| Crystal | Symmetry | Functional | Result |
|---|---|---|---|
| Ti2CrIn | P4/mmm | r²SCAN | Néel temperature 536 K; T_ord (mean field) 702 K; paramagnetic Curie temperature θp 557 K; spin wave (SW) bandwidth WSW 444 meV |
| MgNbI4 | R-3m | GGA-PBEsol | DOS within ~0.2 eV of EF 0.466 states/eV per atom |